{"compound": "MgZr4Co2In4", "space_group": "P2/m", "system": "no spin", "method": "r²SCAN", "formation energy [eV per atom]": -0.3}
{"compound": "CuRh", "space_group": "P4/nmm", "method": "GGA-PBEsol", "volume [Å³ per atom]": 13}
{"compound": "In₄La₃Ge", "space_group": "I4/mcm", "system": "P in dilute solid solution", "method": "r²SCAN", "remark": "it replaces Ge", "heat of solution at saturation [eV]": 0.26, "change of volume [Å³ per solute atom]": -4.2}
{"compound": "TiAs2", "space_group": "Pnnm", "method": "r²SCAN", "states at the Fermi level [per eV per atom]": 0.18}
{"compound": "Hf2ZrN4", "space_group": "Cmcm", "method": "a calculation of effective masses (r²SCAN on HSE06's structure, without spin-orbit coupling)", "holes' distance to the next band at their edge [eV]": 0.34}
{"compound": "AlFeCuO₄", "space_group": "P4₁22", "method": "r²SCAN+U", "mean Bader charge (Cu) [e]": 1.24, "mean Bader charge (Fe) [e]": 1.91, "mean Bader charge (Al) [e]": 2.58, "mean Bader charge (O) [e]": -1.43}
{"compound": "orthorhombic HfSrO₃", "space_group": "Pnma", "system": "evaluated at temperature T = 600 K", "method": "r²SCAN", "lattice thermal conductivity (a) [W/(m K)]": 2.5, "lattice thermal conductivity (b) [W/(m K)]": 2.5, "lattice thermal conductivity (c) [W/(m K)]": 2.5}
{"compound": "CsSn2Cl5", "space_group": "I4/mcm", "system": "holes", "method": "r²SCAN with spin–orbit coupling", "highest power factor over relaxation time (300 K) [×10¹⁰ W/(m K² s)]": 11, "highest power factor over relaxation time (600 K) [×10¹⁰ W/(m K² s)]": 14, "highest power factor over relaxation time (900 K) [×10¹⁰ W/(m K² s)]": 14}
{"compound": "La₂Sc₂CBi₂", "space_group": "I4/mmm", "method": "r²SCAN+rVV10", "shear modulus [GPa]": 41.4, "Young's modulus [GPa]": 104, "Poisson ratio": 0.26, "density [g/cm³]": 7.42, "hydrostatic bulk modulus [GPa]": 71.7, "universal anisotropy index": 1.4}
{"compound": "AgIr₂Ba₆", "space_group": "P3̄1m", "method": "r²SCAN", "energy above hull [meV/atom]": 34, "cohesive energy [eV/atom]": 3.47, "density [g/cm³]": 5.39, "formation energy with spin-orbit coupling [eV/atom]": -0.182}
{"compound": "CaZnFe(AsO4)2(O2)", "space_group": "P-1", "method": "r²SCAN+U", "mean on site force constant (Ca) [N/m]": 93, "mean on site force constant (Zn) [N/m]": 148, "mean on site force constant (Fe) [N/m]": 239, "mean on site force constant (As) [N/m]": 767, "mean on site force constant (O) [N/m]": 267}
{"compound": "Si2(CN2)N2", "space_group": "Aea2", "method": "r²SCAN", "electron density of states mass [m_e]": 2.2, "effective density of conduction states at 300 K [per cm³]": 7.9e+19, "distance to the next conduction band [eV]": 0.19, "hole mass [m_e]": 3.2, "hole density of states mass [m_e]": 5.4, "effective density of valence states at 300 K [per cm³]": 3.1e+20}
{"compound": "BaAg2GeTe3S", "space_group": "P1", "system": "holes", "method": "HSE06 with spin–orbit coupling", "Seebeck coefficient at 900 K (doping 1e+18 per cm³) [μV/K]": 244, "Seebeck coefficient at 900 K (doping 1e+19 per cm³) [μV/K]": 353, "Seebeck coefficient at 900 K (doping 1e+20 per cm³) [μV/K]": 178, "Seebeck coefficient at 900 K (doping 1e+21 per cm³) [μV/K]": 66}
{"compound": "W₃ZrFr₂O₁₂", "space_group": "C2", "system": "W vacancy (V_W), Wyck. 2b, frac. coords. 0 0.48 0.5", "method": "HSE", "remark": "further charges may be stable", "transition level above valence band (+2/+1) [eV]": 0.56, "transition level below conduction band (+2/+1) [eV]": 3.83, "transition level above valence band (+1/0) [eV]": 1.95, "transition level below conduction band (+1/0) [eV]": 2.43, "transition level above valence band (0/-1) [eV]": 2.20, "transition level below conduction band (0/-1) [eV]": 2.19}
{"compound": "Zr₂Si₂TeSe", "space_group": "P4mm", "method": "r²SCAN", "bulk modulus [GPa]": 46}
{"compound": "LaScGe2", "space_group": "Amm2", "method": "MACE-MPA-0 (machine-learned potential)", "shear modulus (Hill average) [GPa]": 33.58, "Young's modulus (Hill average) [GPa]": 86.83, "Poisson's ratio (Hill average)": 0.293, "longitudinal speed of sound in a polycrystal [km/s]": 4.457, "transverse speed of sound in a polycrystal [km/s]": 2.412, "elastic Debye temperature [K]": 279.1}
{"compound": "FeSc₂La", "space_group": "P4/mmm", "method": "r²SCAN with spin–orbit coupling", "orbital moments (spins along c, Sc) [μB]": -0.001, "orbital moments (spins along a, Sc) [μB]": -0.003}
{"compound": "ZnCa₂PN", "space_group": "P2₁/m", "method": "r²SCAN", "energy above hull [meV/atom]": 16, "cohesive energy [eV/atom]": 3.82, "density [g/cm³]": 3.38}
{"compound": "NiAs-type PtSb", "space_group": "P6₃/mmc", "method": "r²SCAN", "shear modulus [GPa]": 33.0, "Young's modulus [GPa]": 91.8, "Poisson ratio": 0.39, "density [g/cm³]": 12.6, "hydrostatic bulk modulus [GPa]": 137, "universal anisotropy index": 0.56}
{"compound": "NdCsO₂", "space_group": "P6₃/mmc", "method": "r²SCAN", "mean phonon frequency (Cs) [cm-1]": 79, "mean phonon frequency (Nd) [cm-1]": 134, "mean phonon frequency (O) [cm-1]": 313}
{"compound": "CuGa2Te4", "space_group": "P-42m", "method": "HSE", "theoretical band gap [eV]": 0.0}
{"compound": "Sn₃S₂Te₄", "space_group": "P3m1", "system": "in the Zr₃S₂Te₄ lattice", "method": "rVV10", "theoretical band gap [eV]": 0.0}
{"compound": "Rh₂IrTe₃S₆", "space_group": "C2/m", "method": "r²SCAN", "density of states within about 0.4 eV of the Fermi level [states/eV per atom]": 0.291, "shear modulus (Hill average) [GPa]": 12.58, "Young's modulus (Hill average) [GPa]": 36.18, "highest zone-centre vibration of the computed cell [cm⁻¹]": 377.8, "Poisson's ratio (Hill average)": 0.438, "longitudinal speed of sound in a polycrystal [km/s]": 4.246}
{"compound": "orthorhombic perovskite CuSeO₃(1 0 1) surface", "system": "O termination above 2 Se, 2 O and 2 O, from the bulk band edges", "method": "HSE", "surface electron affinity [eV]": 4.6}